Calculated properties

Within r2SCAN, Na5Cm4Si4O16F [I-4] is found to have an energy above hull of 0.0 meV/atom, a cohesive energy of 5.93 eV/atom, a density of 6.42 g/cm³, a net moment of 0.00 μB per formula unit and a formation energy with spin-orbit coupling of -3.064 eV/atom.
Within r2SCAN, WTb3B7 [Cmcm] is found to have a mean Bader charge (Tb) of 1.51 e, a mean Bader charge (W) of 0.88 e and a mean Bader charge (B) of -0.77 e.
Within HSE06, the O 1s core level of rhombohedral copper scandium oxide is found to have a binding energy from the valence band top of 528.30 eV.
Ga2Ca2Se2S3 [P-3m1] was studied in evGW0, where its calculated band gap equals 2.73 eV.
Within r2SCAN, SnAgMg2 [P2_1/m] is found to have an absorption of a small sphere in water (400 to 700 nm) of 11 μm²/μm³ and an absorption of a small sphere in water (700 to 1350 nm) of 4.3 μm²/μm³.
Electrons in Ca4N2S [Cmcm] was studied in r²SCAN + SOC, where its Seebeck coefficient at 600 K (doping 1e+18 per cm³) equals -502 μV/K, its Seebeck coefficient at 600 K (doping 1e+19 per cm³) equals -307 μV/K, its Seebeck coefficient at 600 K (doping 1e+20 per cm³) equals -140 μV/K and its Seebeck coefficient at 600 K (doping 1e+21 per cm³) equals -68 μV/K.
Within r2SCAN, FeAg [P4/mmm] is found to have a volume of 14.9 Å³ per atom.
Tl2BaMo2O8 [R-3m] was studied in r2SCAN, where its energy above hull equals 12 meV/atom, its cohesive energy equals 5.26 eV/atom, its density equals 6.15 g/cm³ and its formation energy with spin-orbit coupling equals -2.135 eV/atom.
Within r²SCAN+rVV10 with HSE06 band edges, a Se antisite on the Te site (Se_{Te}) in In2Ba4Te2Se5 [P4/mbm] (under the most favorable growth conditions for the defect) (remark: further charges may be stable) is found to have a formation energy with Fermi level at valence band top (charge +1) of -0.14 eV and a formation energy with Fermi level at valence band top (charge 0) of 0.01 eV.
TlBr2F [C2/m] was studied in r²SCAN+rVV10 (remark: elastically unstable), where its density equals 5.43 g/cm³.
Within r²SCAN+rVV10 with HSE06 band edges, P4/nmm NdOBr(001) on a P-3m1 TiS2(0001) substrate (remark: 4f levels left out) is found to have a valence offset (film less substrate) of -1.63 eV and a conduction offset (film less substrate) of 3.25 eV.
Within vdW-DF2, Al2CdZr [P4/mmm] is found to have a lowest optical phonon at the zone centre (negative if imaginary) of 104.1 cm⁻¹.